Simulation summary

[r²SCAN+U, scaled to measurement] double perovskite tricalcium tellurate: E_em(Mn²⁺) from r²SCAN+U = 2.16 eV